Computed values

| Crystal | Symmetry | Functional | Result |
|---|---|---|---|
| AtI | No. 63 | r2SCAN+rVV10 | At–I nearest-neighbor distance 3.00 Å |
| LaTaN3 | C2/m | r²SCAN | shortest N–N distance 1.37 Å; Ta–N nearest-neighbor distance 1.88 Å; La–N nearest-neighbor distance 2.40 Å |
| Ca4ZnIn | C2/c | r²SCAN | shortest Zn–Zn distance 2.97 Å; Ca–Zn nearest-neighbor distance 3.10 Å; Ca–In nearest-neighbor distance 3.31 Å |
| K3La2NdO6 | No. 12 | r²SCAN | Nd–O nearest-neighbor distance 2.42 Å; La–O nearest-neighbor distance 2.46 Å; K–O nearest-neighbor distance 2.84 Å |
| GaLu5S9 | No. 2 | r²SCAN | Ga–S nearest-neighbor distance 2.25 Å; Lu–S nearest-neighbor distance 2.62 Å |
| Au6Ca5Mg | No. 71 | r²SCAN | Mg–Au nearest-neighbor distance 2.89 Å; Ca–Au nearest-neighbor distance 3.03 Å |
| GdY3S6 | P21/m | r²SCAN | Y–S nearest-neighbor distance 2.66 Å; Gd–S nearest-neighbor distance 2.83 Å |
| CaGa2Cl8 | C2/m | r2SCAN+rVV10 | Ga–Cl nearest-neighbor distance 2.13 Å; Ca–Cl nearest-neighbor distance 2.72 Å |
| BaInSn | No. 156 | r²SCAN | In–Sn nearest-neighbor distance 2.88 Å; Ba–In nearest-neighbor distance 3.60 Å |
| PtRh2Ru | No. 139 | r²SCAN | shortest Rh–Rh distance 2.70 Å; Ru–Pt nearest-neighbor distance 2.70 Å |
| AgIn2La3 | No. 164 | r²SCAN | La–In nearest-neighbor distance 3.35 Å; La–Ag nearest-neighbor distance 3.37 Å |
| BiMgRh2 | No. 123 | r²SCAN | Mg–Rh nearest-neighbor distance 2.81 Å; Rh–Bi nearest-neighbor distance 2.81 Å |
| Ca2HfO4 | Pbca | r²SCAN | Hf–O nearest-neighbor distance 2.07 Å; Ca–O nearest-neighbor distance 2.25 Å |
| YZn2Zr | No. 123 | r²SCAN | Y–Zn nearest-neighbor distance 2.98 Å; Zr–Zn nearest-neighbor distance 2.98 Å |
| Cs2AgHCl6 | P42/mnm | r2SCAN+rVV10 | H–Cl nearest-neighbor distance 1.58 Å; Ag–Cl nearest-neighbor distance 2.29 Å; Cs–Cl nearest-neighbor distance 3.63 Å |
| AgNa5O4 | No. 12 | r²SCAN | Ag–O nearest-neighbor distance 2.04 Å; Na–O nearest-neighbor distance 2.26 Å |
| C15H10KNO5 | No. 4 | r2SCAN+rVV10 | O–H nearest-neighbor distance 1.00 Å; C–H nearest-neighbor distance 1.08 Å; C–O nearest-neighbor distance 1.22 Å; shortest C–C distance 1.38 Å; C–N nearest-neighbor distance 1.40 Å; K–O nearest-neighbor distance 2.63 Å |
| C5H9CuNO5 | P-1 | r2SCAN+rVV10 | H–C nearest-neighbor distance 1.09 Å; C–O nearest-neighbor distance 1.25 Å; N–C nearest-neighbor distance 1.33 Å; Cu–O nearest-neighbor distance 1.97 Å |
| C16H13Cl | No. 2 | r2SCAN+rVV10 | C–H nearest-neighbor distance 1.08 Å; shortest C–C distance 1.33 Å; C–Cl nearest-neighbor distance 1.74 Å |
| AtBaCl | No. 62 | r2SCAN+rVV10 | Ba–Cl nearest-neighbor distance 3.15 Å; Ba–At nearest-neighbor distance 3.65 Å |
| Ag4PdPt2 | No. 166 | r²SCAN | Pt–Ag nearest-neighbor distance 2.72 Å; shortest Ag–Ag distance 2.78 Å; shortest Pd–Pd distance 2.78 Å |
| C2Nb3 | No. 70 | r²SCAN | Nb–C nearest-neighbor distance 2.16 Å |
| Al9Ba2Ir3 | No. 63 | r²SCAN | Ir–Al nearest-neighbor distance 2.57 Å; Ba–Al nearest-neighbor distance 3.16 Å |
| CeO6Ra2U | No. 225 | r2SCAN+U | U–O nearest-neighbor distance 2.15 Å; Ce–O nearest-neighbor distance 2.35 Å; Ra–O nearest-neighbor distance 3.18 Å |